Within r2SCAN+rVV10, Ca8Bi5P (I-4) is found to have a cell volume V of 843.4 Å³ and a number of formula units Z of 2.
GeSiN2O (P21) was studied in MACE-MPA-0 (machine-learned potential), where its cell volume V equals 132.3 Å³, its number of formula units Z equals 2 and its volume per atom equals 13.23 Å³.
orthorhombic YFO was studied in RPBE, where its cell volume V equals 235.2 Å³ and its number of formula units Z equals 4.
Within r²SCAN, Li2ZnCl4 (lithium zinc chloride) (Pnma) is found to have a cell volume V (Z = 4) of 572.0 Å³ and a volume per atom of 20.43 Å³.
Within HSEsol+SOC, SrPt3Ga2 (P6/mmm) is found to have a cell volume V (Z = 1) of 107.1 Å³ and a volume per atom of 17.85 Å³.
Within SCAN+rVV10, CaNbNO2 (P4mm) is found to have a cell volume V (5 atoms) of 67.24 Å³.
LaRh3Al2 (P6/mmm) was studied in r²SCAN, where its cell volume V equals 104.6 Å³ and its number of atoms in the cell equals 6.
Within r²SCAN, La6TeO12 (R-3) is found to have a cell volume V (hexagonal axes) of 921.7 Å³, a number of formula units Z of 3 and a volume per atom of 16.17 Å³.